Computed values

Task: estimate the r2SCAN result for MgCr4Se8 [F-43m] (remark: may be too low, without LO-TO splitting).
Answer: ω_max 319 1/cm

Experimentally, CaSiO3 (wollastonite, P-1) has a Debye temperature of 594 K (from elastic constants).
Q: What does r2SCAN give for parawollastonite (CaSiO3) [P21/c]?
A: The ω_max is 1135 1/cm, the maximum ω_LO(Γ) is 1135 1/cm, the average phonon frequency ⟨ω⟩ is 458 1/cm, the Debye temperature from the mean lattice vibrational frequency is 879 K, the widest gap in the phonon density of states is 153 1/cm and the ZPVE is 85.2 meV/atom.

Q: What does r2SCAN give for gittinsite (CaZrSi2O7)?
A: The ω_max is 1103 1/cm, the maximum ω_LO(Γ) is 1103 1/cm, the average phonon frequency ⟨ω⟩ is 461 1/cm, the Debye temperature from the mean lattice vibrational frequency is 885 K, the widest gap in the phonon density of states is 148 1/cm and the ZPVE is 85.8 meV/atom.

Measurements on MgSiO3 (R-3) find a Debye temperature of 943 K (ilmenite, 298 K, from elastic constants, from room-temperature elastic moduli).
Task: estimate the r2SCAN result for ilmenite-type MgSiO3.
Answer: ω_max 949 1/cm, maximum ω_LO(Γ) 949 1/cm, average phonon frequency ⟨ω⟩ 504 1/cm, Debye temperature from the mean lattice vibrational frequency 968 K, widest gap in the phonon density of states 0 1/cm and ZPVE 93.8 meV/atom

Experiment gives BaO (rock salt, Fm-3m) a Debye temperature of 291.6 K (298 K, from elastic constants, Hill average of single-crystal constants).
Q: What does r2SCAN give for B8 BaO?
A: The ω_max is 432 1/cm, the average phonon frequency ⟨ω⟩ is 175 1/cm, the Debye temperature from the mean lattice vibrational frequency is 336 K, the widest gap in the phonon density of states is 0 1/cm, the ZPVE is 32.6 meV/atom and the c_v at 298 K is 0.302 J/g·K.

Q: What does r2SCAN give for Co3Al3Si [R-3m]?
A: The ω_max is 446 1/cm, the average phonon frequency ⟨ω⟩ is 262 1/cm, the Debye temperature from the mean lattice vibrational frequency is 503 K, the widest gap in the phonon density of states is 18 1/cm, the ZPVE is 48.8 meV/atom and the c_v at 298 K is 0.529 J/g·K.

Q: What does r2SCAN give for NaPO3 [P-1]?
A: The ω_max is 1346 1/cm, the maximum ω_LO(Γ) is 1345 1/cm, the average phonon frequency ⟨ω⟩ is 477 1/cm, the Debye temperature from the mean lattice vibrational frequency is 915 K, the widest gap in the phonon density of states is 101 1/cm and the ZPVE is 88.7 meV/atom.

Task: estimate the r2SCAN result for Zr3Pd3Sb4 [I-43d].
Answer: ω_max 234 1/cm, average phonon frequency ⟨ω⟩ 135 1/cm, Debye temperature from the mean lattice vibrational frequency 258 K, widest gap in the phonon density of states 12 1/cm, ZPVE 25.0 meV/atom and c_v at 298 K 0.222 J/g·K

Q: What does r2SCAN+rVV10 give for PdSe2 [P21/c]?
A: The ω_max is 267 1/cm, the average phonon frequency ⟨ω⟩ is 160 1/cm, the Debye temperature from the mean lattice vibrational frequency is 307 K, the widest gap in the phonon density of states is 0 1/cm, the ZPVE is 29.7 meV/atom and the c_v at 298 K is 0.267 J/g·K.

Task: estimate the r2SCAN result for Sr2Ca(BO3)2 [C2/m].
Answer: ω_max 1377 1/cm, maximum ω_LO(Γ) 1377 1/cm, average phonon frequency ⟨ω⟩ 458 1/cm, Debye temperature from the mean lattice vibrational frequency 878 K, widest gap in the phonon density of states 251 1/cm and ZPVE 85.1 meV/atom

Q: What does r2SCAN+U give for Zn3CoFe8O16 [P-4m2]?
A: The ω_max is 663 1/cm, the average phonon frequency ⟨ω⟩ is 352 1/cm, the Debye temperature from the mean lattice vibrational frequency is 675 K, the widest gap in the phonon density of states is 0 1/cm, the ZPVE is 65.4 meV/atom and the c_v at 298 K is 0.565 J/g·K.

Task: estimate the r2SCAN+U result for K2Mn3V2O8(CO3) [P63/m].
Answer: ω_max 1487 1/cm, maximum ω_LO(Γ) 1461 1/cm, average phonon frequency ⟨ω⟩ 393 1/cm, Debye temperature from the mean lattice vibrational frequency 754 K, widest gap in the phonon density of states 345 1/cm and ZPVE 73.1 meV/atom

Task: estimate the r2SCAN result for Mn3Ni20P6 [Fm-3m].
Answer: ω_max 465 1/cm, average phonon frequency ⟨ω⟩ 227 1/cm, Debye temperature from the mean lattice vibrational frequency 435 K, widest gap in the phonon density of states 86 1/cm, ZPVE 42.1 meV/atom and c_v at 298 K 0.422 J/g·K

Task: estimate the r2SCAN+rVV10 result for MgSn4Te5 [R-3m] (remark: may be too low, without LO-TO splitting).
Answer: ω_max 222 1/cm

Task: estimate the r2SCAN result for BaNiGe [Pnma].
Answer: ω_max 313 1/cm, average phonon frequency ⟨ω⟩ 134 1/cm, Debye temperature from the mean lattice vibrational frequency 258 K, widest gap in the phonon density of states 19 1/cm, ZPVE 25.0 meV/atom and c_v at 298 K 0.266 J/g·K

Task: estimate the r2SCAN result for Al4SnS7 [Pmn21].
Answer: ω_max 556 1/cm, maximum ω_LO(Γ) 556 1/cm, average phonon frequency ⟨ω⟩ 263 1/cm, Debye temperature from the mean lattice vibrational frequency 505 K, widest gap in the phonon density of states 30 1/cm and ZPVE 49.0 meV/atom

Task: estimate the r2SCAN result for SmCoGe2 [Cmcm].
Answer: ω_max 310 1/cm, average phonon frequency ⟨ω⟩ 160 1/cm, Debye temperature from the mean lattice vibrational frequency 307 K, widest gap in the phonon density of states 12 1/cm, ZPVE 29.8 meV/atom and c_v at 298 K 0.266 J/g·K

Q: What does r2SCAN give for RuSbO4 [P21/c]?
A: The ω_max is 750 1/cm, the maximum ω_LO(Γ) is 750 1/cm, the average phonon frequency ⟨ω⟩ is 399 1/cm, the Debye temperature from the mean lattice vibrational frequency is 765 K, the widest gap in the phonon density of states is 107 1/cm and the ZPVE is 74.2 meV/atom.

Task: estimate the r2SCAN result for Cs2SnF6 [P-3m1].
Answer: ω_max 577 1/cm, maximum ω_LO(Γ) 577 1/cm, average phonon frequency ⟨ω⟩ 218 1/cm, Debye temperature from the mean lattice vibrational frequency 418 K, widest gap in the phonon density of states 171 1/cm and ZPVE 40.5 meV/atom

Task: estimate the r2SCAN result for SrVSeO6 [P-31c].
Answer: ω_max 754 1/cm, average phonon frequency ⟨ω⟩ 385 1/cm, Debye temperature from the mean lattice vibrational frequency 739 K, widest gap in the phonon density of states 20 1/cm, ZPVE 71.6 meV/atom and c_v at 298 K 0.525 J/g·K

Task: estimate the r2SCAN result for Sc2Se3 [C2/m].
Answer: ω_max 313 1/cm, maximum ω_LO(Γ) 312 1/cm, average phonon frequency ⟨ω⟩ 164 1/cm, Debye temperature from the mean lattice vibrational frequency 315 K, widest gap in the phonon density of states 0 1/cm and ZPVE 30.5 meV/atom

Q: What does r2SCAN give for RbGa3(SeO3)2F6 [P63mc]?
A: The ω_max is 901 1/cm, the maximum ω_LO(Γ) is 901 1/cm, the average phonon frequency ⟨ω⟩ is 330 1/cm, the Debye temperature from the mean lattice vibrational frequency is 633 K, the widest gap in the phonon density of states is 217 1/cm and the ZPVE is 61.4 meV/atom.

Task: estimate the r2SCAN result for Ti3InN [Pm-3m].
Answer: ω_max 617 1/cm, average phonon frequency ⟨ω⟩ 258 1/cm, Debye temperature from the mean lattice vibrational frequency 496 K, widest gap in the phonon density of states 114 1/cm, ZPVE 48.1 meV/atom and c_v at 298 K 0.393 J/g·K

Q: What does r2SCAN+rVV10 give for TlCu(SO4)(OH) [P21/m]?
A: The ω_max is 3670 1/cm, the maximum ω_LO(Γ) is 3666 1/cm, the average phonon frequency ⟨ω⟩ is 555 1/cm, the Debye temperature from the mean lattice vibrational frequency is 1065 K, the widest gap in the phonon density of states is 2454 1/cm and the ZPVE is 103.3 meV/atom.